First-principles data

1. Bi1 O6 Sb1 Tl6 (Cm, no. 8): PBE unit cell volume (28 atoms) 700.3 Å³
2. IrF2I2 (Cmmm): rVV10 (remark: doubtful: it relaxed to a cell whose proportions differ from the given one's by over 8%) unit cell volume 208.7 Å³, number of atoms in the cell 10